Formula; Symmetry; Functional; net magnetic moment μ [μB per atom]
trigonal BeTiN2; P-3m1, No. 164; DFT (r2SCAN); 0.0